DFT results

MgSr2S3 in P-3m1, no. 164 by GGA-PBEsol -> ΔEf -1.90 eV per atom